Calculated properties

Crystal	Symmetry	Functional	Result
Rb2IrO2F4	C2/m	r2SCAN meta-GGA	electron mass (along a) 21 m_e
PtBi2 (platinum dibismuthide)	Pnnm	r2SCAN+rVV10	states at the Fermi level 0.42 per eV per atom